{"compound": "Pt5GaSn", "space_group": "P4/mmm", "method": "DFT-r2SCAN", "wavelength (dip in reflectance) [nm]": 580, "reflectance (dip in reflectance) [%]": 60}